When CsLiZnTe2 (I-4m2) is calculated with LDA, the bulk modulus K is 31 GPa.